Compound  Space group  Functional  Energy above hull [meV/atom]  Cohesive energy [eV/atom]  Density [g/cm³]  Formation energy with spin-orbit coupling [eV/atom]
RbLiUSe3  No. 63  r2SCAN+rVV10  0.0  4.33  5.56  -1.572